First-principles data

* tetragonal Ca1 S4 W1 (#88): DFT-LDA (remark: doubtful: it includes the strain energy of another functional's geometry) formation energy -1.0 eV atom⁻¹
* CsAgPdF6 (P312): r²SCAN formation energy -1.9 eV atom⁻¹
* trigonal Ag1 O6 V1 W1 (#163): r²SCAN formation energy -2.0 eV atom⁻¹
* MgIn2SnN4 (Pmm2): PET-OMAD-S (machine-learned potential) formation energy -0.1 eV atom⁻¹
* trigonal Ir1 Li1 Se2 (#164): GAM formation energy -0.4 eV atom⁻¹
* trigonal B1 Pt6 Y2 (#164): r²SCAN formation energy -1.0 eV atom⁻¹
* orthorhombic Au2 Bi3 In1 (#38): r²SCAN formation energy 0.1 eV atom⁻¹
* AgCuPuO5 (C2/c): r²SCAN+U formation energy -1.5 eV atom⁻¹
* hexagonal In3 Ni1 Se6 V2 (#189): SOGGA formation energy -0.4 eV atom⁻¹
* orthorhombic Ca1 Cl4 Na1 Rb1 (#74): r²SCAN+rVV10 formation energy -2.4 eV atom⁻¹
* trigonal Ag1 Al5 Cu1 Pt1 (#156): SCAN (remark: doubtful: it includes the strain energy of another functional's geometry) formation energy -0.5 eV atom⁻¹
* orthorhombic Ag3 As1 S4 (#31): PET-MAD-S 1.6 (machine-learned potential) formation energy -0.2 eV atom⁻¹